Mg2InPN4 (Pmn21) / DFT-HSE06 / electronic permittivity 4.51 / refractive index 2.12 / birefringence 0.160 / reflectance below the gap 0.129 / electronic polarisability 12.3 Å³ per formula unit
FeInAlF6 (C2) / r²SCAN+U and HSE06 / electronic permittivity 2.35 / ionic permittivity 10.1 / refractive index 1.53 / birefringence 0.005 / reflectance below the gap 0.044 / electronic polarisability 10.5 Å³ per formula unit
tetragonal F₂Fe₂OSe₂Sr₂ (I4/mmm) / DFT-HSE06 / electronic permittivity 4.67 / refractive index 2.16 / birefringence 0.252 / reflectance below the gap 0.135 / electronic polarisability 20.4 Å³ per formula unit
monoclinic RbNa₇Co₂O₆ (rubidium sodium cobalt oxide) (C2/m) / r²SCAN and HSE06 / electronic permittivity 2.96 / ionic permittivity 6.61 / refractive index 1.72 / birefringence 0.050 / reflectance below the gap 0.070 / electronic polarisability 23.4 Å³ per formula unit